We ran r2SCAN+rVV10 on fcc Co(100)/tetragonal HfO$_{2}$(001) and found that its shortest distance across is 2.05 Å and its interface dipole is -0.18 eV.

When Hf(0001)/Li$_{2}$Te(111) is calculated with r2SCAN+rVV10, the shortest distance across is 2.71 Å and the interface dipole is 2.50 eV.

We ran r2SCAN+rVV10 on TiGe$_{2}$(001)/trigonal SiO$_{2}$(01$\bar{1}$1) and found that its shortest distance across is 1.85 Å and its interface dipole is -0.56 eV.

We ran r2SCAN+rVV10 on Fm-3m Al(111) on P-3m1 CaMg2Bi2(0001) and found that its shortest distance across is 2.76 Å and its interface dipole is 0.795 eV.

We ran r2SCAN+rVV10 on NbAu$_{2}$(11$\bar{2}$0)/Se(10$\bar{1}$0) and found that its shortest distance across is 2.52 Å and its interface dipole is 0.19 eV.

When IrSi(011)/SnO$_{2}$(101) is calculated with r2SCAN+rVV10, the shortest distance across is 1.66 Å and the interface dipole is -0.978 eV.

When BiAlO$_{3}$(11$\bar{2}$0)/CuAlS$_{2}$(110) is calculated with r2SCAN+rVV10, the shortest distance across is 1.74 Å.

When ZnCN$_{2}$(110)/cubic PbTiO$_{3}$(110) is calculated with r2SCAN+rVV10, the shortest distance across is 1.96 Å and the interface dipole is 1.42 eV.

When Ba$_{3}$W$_{2}$O$_{9}$(01$\bar{1}$2)/Cu$_{2}$O(110) is calculated with r2SCAN+rVV10, the shortest distance across is 1.84 Å.

We ran r2SCAN+rVV10 on RuO$_{2}$(100)/BaBiO$_{3}$(111) and found that its shortest distance across is 1.90 Å and its interface dipole is 1.00 eV.

When BaAg$_{5}$(10$\bar{1}$0)/GaSb(110) is calculated with r2SCAN+rVV10, the shortest distance across is 2.84 Å and the interface dipole is -1.70 eV.

We ran r2SCAN+rVV10 on Cu$_{6}$Sn$_{5}$(110)/InI(111) and found that its shortest distance across is 2.58 Å and its interface dipole is -0.02 eV.